With r2SCAN, we obtain for Co2 Fe1 Ga2 Ir2 Ti1 (space group No. 115) an ε′(633 nm) of 21 and an imaginary dielectric function ε_2(633 nm) of 25. In experiments on W (Im-3m), the shear modulus is 160.6 GPa (293 K), the Young's modulus is 407 GPa (bcc, 293 K), the Poisson's ratio is 0.28 (wire), the C11 is 523 GPa (bcc, single crystal, 298 K) and the C12 is 204.53 GPa (bcc, single crystal, 300 K). Calculations on bcc tungsten with optB88-vdW yield an aggregate shear modulus of 144 GPa, an aggregate Young's modulus of 374 GPa, an isotropic transverse contraction ratio of 0.297, a C11 of 514 GPa, a C12 of 203 GPa and a C13 of 203 GPa.